Cs2WOBr2Cl3 (Fmm2) by AM05 (remark: doubtful: it includes the strain energy of another functional's geometry) => formation energy -1.75 eV per atom
CdZn4SSe4 (I-4m2) by HSE06 => formation energy -0.86 eV per atom
tin(IV) fluoride (SnF4) (I4/mmm) by r2SCAN+D3 => formation energy -2.65 eV per atom; vs expt.: formation enthalpy -1188 kJ/mol, or -2.463 eV/atom (298.15 K)
Ca2Ag2ZrSe4S (Cm) by r2SCAN => formation energy -1.40 eV per atom